First-principles data

- Au2Bi in I4/mmm, tetragonal: r2SCAN meta-GGA absorption cross section per unit volume of a small sphere in water from 400 to 700 nm 10 μm²/μm³, absorption cross section per unit volume of a small sphere in water from 700 to 1350 nm 3.1 μm²/μm³
- Ac3NSn in Pm-3m, cubic: r²SCAN+rVV10 absorption cross section per unit volume of a small sphere in water from 400 to 700 nm 19 μm²/μm³, absorption cross section per unit volume of a small sphere in water from 700 to 1350 nm 8.3 μm²/μm³